1. trigonal Sn₅As₂Te₈ in #164: r2SCAN+rVV10 unit cell volume (Z = 1) 453.6 Å³
2. Zr4S2Se5Te in P3m1: rev-vdW-DF2 unit cell volume 299.7 Å³, number of formula units Z 1